Simulation summary

Within r2SCAN meta-GGA, CsLi₂NbS₄ [I4̄2m] is found to have a density of 2.89 g/cm³, an energy above the convex hull of competing phases of 70 meV/atom and an atomisation energy per atom of 4.11 eV per atom.

Within r²SCAN+rVV10, Cs₂RbIrCl₆ [Fm3̄m] is found to have a density of 4.07 g/cm³ and an atomisation energy per atom of 3.53 eV per atom.

Within r2SCAN meta-GGA, barium zinc fluoride [Cmc2₁] is found to have a density of 5.21 g/cm³, an energy above the convex hull of competing phases of 2 meV/atom and an atomisation energy per atom of 4.58 eV per atom.

LaZrTaO₆ [P321] was studied in r2SCAN meta-GGA, where its density equals 6.80 g/cm³, its energy above the convex hull of competing phases equals 27 meV/atom and its atomisation energy per atom equals 7.41 eV per atom.

Within DFT (PBEsol), rock-salt ScAs [Fm-3m] is found to have a density of 5.010 g/cm³, a mean nearest-neighbour (NN) spacing of 2.708 angstrom, a lattice parameter along the a axis of 5.417 angstrom and a ⟨d⟩ from the As site to its 6 NNs of 2.708 angstrom. Measurements on ScAs (Fm-3m) find a = 5.464 Å (NaCl type, 298 K).

LiAgMnS₂ [Fdd2] was studied in BEEF-vdW, where its density equals 3.92 g/cm³.

RuIr₂B₂ [R3m] was studied in r2SCAN meta-GGA, where its density equals 15.08 g/cm³, its atomisation energy per atom equals 6.81 eV per atom and its DOS at the Fermi level equals 0.56 per eV per atom.

U₉C₃P₂S₄ [P31m] was studied in r2SCAN meta-GGA, where its density equals 10.87 g/cm³, its atomisation energy per atom equals 6.18 eV per atom and its DOS at the Fermi level equals 1.01 per eV per atom.